DFT results

Task: estimate the r2SCAN meta-GGA result for triclinic MnPt₃Ge in P1̄.
Answer: ρ × λ (worst axis) 30.4 ×10⁻¹⁶ Ω m²

Task: estimate the anisotropic Eliashberg theory in r²SCAN result for Al2B3 in R-3m (spin-orbit: if heavy).
Answer: anisotropic Migdal–Eliashberg critical temperature Tc (r²SCAN, SOC-corrected where applicable) 5.4 K

Task: estimate the DFT-LDA result for rhombohedral B₅AlN₄P₂ in R3 ((0001) in-plane biaxial strain of -1%).
Answer: hole effective mass mh* harmonically averaged over directions 0.857 m0

Task: estimate the r2SCAN meta-GGA result for orthorhombic LiSe in Cmce.
Answer: electron effective mass 0.57 m0

Q: What does r2SCAN meta-GGA give for orthorhombic Ti₃VZn₄ in Pmmm?
A: The G is 66.6 GPa, the Young's modulus E is 167 GPa, the negative ratio of transverse to axial strain is 0.26, the D_calc is 6.31 g/cm3, the bulk modulus under hydrostatic loading is 114 GPa and the universal elastic anisotropy index is 1.4.

Q: What does r²SCAN+rVV10 with HSE06 band edges give for a CuCl (110)/CuInS₂ (110) heterostructure?
A: The VBO (CuCl relative to CuInS₂) is 0.00833 eV and the CBO (CuCl relative to CuInS₂) is 1.18 eV.

Q: What does r2SCAN meta-GGA give for orthorhombic LiB₆C in Amm2?
A: The rms displacement of Li along the a axis at 298 K is 0.124 Å, the r.m.s. amplitude of vibration of lithium parallel to the b axis at 298 K is 0.091 Å, the Li c-axis RMS displacement at 298 K is 0.098 Å, the rms displacement of B along the a axis at 298 K is 0.055 Å, the r.m.s. amplitude of vibration of boron parallel to the b axis at 298 K is 0.058 Å and the B c-axis RMS displacement at 298 K is 0.055 Å.

Q: What does r²SCAN+rVV10 give for monoclinic tellurium (Te) in C2/m?
A: The enthalpy of formation is 0.1 eV/atom.
In experiments on Te (amorphous), the formation enthalpy is 2.7 kcal/mol (298 K, relative to crystalline Te).

Q: What does r2SCAN meta-GGA give for hexagonal Mg₅Zn₃ in P6₃/mcm?
A: The reflectance at 450 nm is 87 %, the reflectance at 550 nm is 87 %, the reflectance at 633 nm is 86 % and the reflectance at 650 nm is 86 %.

Q: What does r2SCAN meta-GGA give for trigonal Ti₃Pt₂Zn in P3̄m1?
A: The G is 44 GPa and the Young's modulus E is 121 GPa.

Q: What does r2SCAN meta-GGA give for hexagonal Hf₂Ta₂AlC₃ in P6₃/mmc?
A: The bulk modulus B0 is 219 GPa.

Task: estimate the r2SCAN meta-GGA result for La3Au2 in C2/m.
Answer: magnetic moment 0.0 μB per atom

Q: What does r2SCAN meta-GGA give for minium (red lead) (at a temperature of 300 K)?
A: The a-axis κph within one 100 nm crystallite is 1.0 W/(m K), the lattice contribution to the thermal conductivity along b within one grain of size 100 nm is 1.0 W/(m K) and the phonon thermal conductivity in the c direction inside one 100 nm grain is 1.9 W/(m K).

Task: estimate the optB88-vdW, Reuss's bound, as under hydrostatic pressure result for orthorhombic CuSe₃Br in Pmna.
Answer: bulk modulus B0 18 GPa

Task: estimate the r²SCAN+DMFT at 600 K with a fixed double counting, paramagnetic result for tetragonal CoPd₄Zn₃ in I4/mmm (double counting: fixed, bands: r2scan, kelvin: 600).
Answer: band gap of the paramagnetic state from DMFT 0.0 eV and largest equal-time local moment along one axis in DMFT 1.95 μ_B

Q: What does r2SCAN meta-GGA give for a neutral C interstitial in Sc2SeS in R3m (52-atom cell) (remark: doubtful: the average over energy may be far from the value at the Fermi level itself, and can even change the other way)?
A: The D(E) averaged from about 0.4 eV below to about 0.4 eV above EF is 0.314 states/eV per atom.